DFT results

* HfNi4Al8 (space group I4/mmm): DFT (r2SCAN) energy above hull 33 meV/atom, cohesive energy 4.71 eV/atom, states at Fermi level 0.43 per eV per atom, unenhanced Sommerfeld coefficient 13.1 mJ/(mol K²), density 5.89 g/cm³, formation energy with spin-orbit coupling -0.576 eV/atom